DFT results

Q: What does r²SCAN+rVV10 give for CsPtGa4Sn2 in P4/mmm, No. 123?
A: The unit cell volume (8 atoms) is 186.8 Å³.

Task: estimate the DFT-PBE result for Ni3BP in Cmcm, No. 63.
Answer: unit-cell volume (Z = 4) 207.2 Å³

Task: estimate the DFT-PBEsol result for Ca5Bi2O2 in P4/mmm, No. 123.
Answer: unit cell volume (Z = 1) 212.1 Å³

Task: estimate the rVV10 result for AsPTe3 in P2/m, No. 10.
Answer: volume of the conventional unit cell 285.2 Å³ and number of atoms in the cell 10

Task: estimate the PET-OMat-S (machine-learned potential) result for cuprous chromite in R-3m, No. 166 (remark: not the ground state).
Answer: unit cell volume (hexagonal axes) 137.8 Å³ and number of atoms in the cell 12

Task: estimate the r²SCAN+rVV10 result for LiHgI3 in I-4, No. 82.
Answer: cell volume V 1810 Å³ and number of atoms in the cell 50

Q: What does DFT-PBEsol give for NaK2Br3 in I4/mmm?
A: The unit cell volume (12 atoms) is 388.1 Å³.

Task: estimate the DFT (r2SCAN) result for potassium permanganate in I4_1/a, No. 88.
Answer: unit cell volume 379.0 Å³ and number of atoms in the cell 24

Task: estimate the DFT-PBEsol result for Na2CdGeSe4 in I-4, No. 82.
Answer: cell volume V (16 atoms) 449.1 Å³

Q: What does DFT (r2SCAN) give for Co3PdNi2 in Amm2, No. 38?
A: The cell volume is 137.5 Å³ and the number of formula units Z is 2.

Task: estimate the r²SCAN+U result for SmCuZnAs2 in P3m1, No. 156.
Answer: unit-cell volume 100.6 Å³, number of atoms in the cell 5 and volume per atom 20.12 Å³

Q: What does DFT-PBEsol give for ZrCo6Pt4Si2 in P-6m2, No. 187?
A: The cell volume V is 169.1 Å³, the number of formula units Z is 1 and the volume per atom is 13.01 Å³.